DFT results

* Sr3Cu4Ge4 (114) (Immm): r²SCAN vacuum work function 3.46 eV